Computed values

- tetragonal MnNi15Ge4 in P4/mmm: r2SCAN, with independent particles optical constant k of the film at 193 nm 2.09, refractive index n of the film at 193 nm 1.59
- Ti4Co3 in R-3: r2SCAN, with independent particles optical constant k of the film at 193 nm 2.22, refractive index n of the film at 193 nm 0.96, layer thickness d (OD = 3, λ = 193 nm) 51 nm